First-principles data

Q: What does r2SCAN give for NaBa2IO6 (Fm-3m)?
A: The mean on-site interatomic force constant (IFC) for Na is 78 N/m, the mean on-site interatomic force constant (IFC) for Ba is 92 N/m, the mean on-site interatomic force constant (IFC) for I is 909 N/m and the mean on-site interatomic force constant (IFC) for O is 202 N/m.

Task: estimate the r2SCAN result for Ba2MgGa3Al4 (P-4m2).
Answer: mean Bader atomic volume of barium 26.8 Å3, mean Bader atomic volume of magnesium 8.2 Å3, mean Bader atomic volume of gallium 29.3 Å3 and mean Bader atomic volume of aluminum 21.3 Å3

Q: What does r2SCAN give for NiAu14Sn (Amm2)?
A: The Sn 5p PDOS per atom integrated over occupied states is 2.9 and the E_F-referenced center of mass of the occupied Sn 5p partial DOS is -4.54 eV.

In the lab, AlP (F-43m) shows a formation enthalpy of -39.3 kcal/mol (298 K).
Task: estimate the r²SCAN+rVV10 result for B8 AlP.
Answer: formation energy -0.45 eV/atom

Task: estimate the r2SCAN result for CsK2TcO4 (I-42m).
Answer: log-log slope of magnetic moment versus volume 0.03 and B 31.4 GPa

Task: estimate the r2SCAN result for Li2YPt3 (P6/mmm).
Answer: ρ 11.84 g/cc, ΔE vs. competing phases 74 meV per atom, cohesive energy per atom 4.88 eV/atom and DOS(E_F) 0.49 per eV per atom

Task: estimate the HSE06 result for the (01-1) face of β-BiTaO4 (top layer O, then O and TaO, from the bulk band edges).
Answer: surface IP 7.49 eV

Task: estimate the r²SCAN+rVV10 result for PbEu2I6 (R-3m).
Answer: mean Bader atomic volume of lead 26.9 Å3, mean Bader atomic volume of europium 22.1 Å3 and mean Bader atomic volume of iodine 52.2 Å3

Q: What does r2SCAN give for SrCaSi4 (P-3m1)?
A: The modulus of rigidity is 38.6 GPa, the Young's modulus is 96.0 GPa, the Poisson coefficient is 0.24, the ρ is 2.96 g/cc, the B is 58.4 GPa and the elastic anisotropy index Aᵁ is 1.5.

Q: What does HSE06 give for YBe2B4O8(BO3) (Pna21)?
A: The theoretical band gap is 7.25 eV.

Task: estimate the r2SCAN result for Mo2RhPt (Pmm2).
Answer: Mo 4d projected DOS at the Fermi level (states/eV per Mo atom) 0.63, Rh 4d projected DOS at the Fermi level (states/eV per Rh atom) 0.38 and Pt 5d projected DOS at the Fermi level (states/eV per Pt atom) 0.24

Q: What does r2SCAN give for La8ZnSi2 (C2/m)?
A: The worst-axis ρ_0λ is 28.6 ×10⁻¹⁶ Ω m² and the transport spin polarization P_t is 2 %.

Q: What does r2SCAN give for polar orthorhombic HfO2 (Pca21) (remark: signs depend on the cell's orientation)?
A: The electro-optic tensor element r13 is 6.53 pm/V, the electro-optic tensor element r33 is -6.26 pm/V, the electro-optic tensor element r23 is 2.27 pm/V, the electro-optic tensor element r51 is 1.84 pm/V and the electro-optic tensor element r42 is 1.16 pm/V.

Task: estimate the r2SCAN result for Sr2Ag3Sn6 (P-62m).
Answer: unscreened Drude plasma energy 3.40 eV, lowest bare plasma energy over all polarisations 2.89 eV, energy of the lowest-lying plasmon 11.87 eV, localized surface plasmon resonance quality factor −ε_1/ε_2 at 633 nm 0.36, fraction of incident sunlight absorbed by an opaque specimen 37 % and daylight transmittance of a 10 nm film 22 %

Q: What does r2SCAN give for MnRhTeO6 (P-31c)?
A: The T_C is 240 K, the T_MF is 284 K, the Curie-Weiss temperature θ_CW is 284 K and the width of the magnon spectrum is 57 meV.

Task: estimate the r²SCAN+rVV10 result for Al(111) [Fm-3m] on a HfB12(110) [Fm-3m] substrate, fit 2.
Answer: work of separation W_sep 2.56 J/m2, shortest interatomic distance across the interface 2.20 angstrom and work function difference (Al minus HfB12) -0.315 eV

Q: What does r2SCAN give for BaZrO3 (I4/mcm)?
A: The C11 is 279 GPa, the C12 is 97.7 GPa, the C13 is 92.0 GPa, the C33 is 318 GPa, the C44 is 89.0 GPa and the C66 is 116 GPa.

Q: What does r²SCAN with HSE06 band edges give for the crystalline Hf3MoN4/HfO2 interface, with 2 O/nm² at the interface (remark: a learned potential made the glass; doubtful)?
A: The Φ_Bp is 4.177 eV.

Task: estimate the r²SCAN+rVV10 result for La5SnBi4 (I4/m).
Answer: bulk elastic modulus 52 GPa

Task: estimate the r²SCAN+rVV10 result for P-3m1 Ta2C(10-10) on Fm-3m Cu(111), fit 4.
Answer: work of separation W_sep 4.10 J/m2, shortest interatomic distance across the interface 2.43 angstrom and work function difference (Ta2C minus Cu) -0.653 eV

Task: estimate the r²SCAN with HSE06 band edges result for TaNi2Ga in contact with F-terminated diamond(111) (remark: this method failed its lab check).
Answer: Φ_Bn 1.13 eV and Φ_Bp 4.17 eV

Q: What does r2SCAN give for ScLu2AlO6 (C2/m)?
A: The theoretical E_g^dir is 4.535 eV.

Task: estimate the r²SCAN+rVV10 result for LaY2Se4 (Cmcm).
Answer: lanthanum electric field gradient (V_zz) 12.8 ×10²¹ V/m², La quadrupolar asymmetry parameter η_Q 0.87, La NQCC (absolute value) 63.7 MHz, position of the highest-frequency peak in the lanthanum NQR spectrum 12.5 MHz, yttrium electric field gradient (V_zz) -1.00 ×10²¹ V/m² and Y quadrupolar asymmetry parameter η_Q 0.08

Q: What does r2SCAN give for La2SiC (P1)?
A: The worst-axis ρ_0λ is 88.1 ×10⁻¹⁶ Ω m².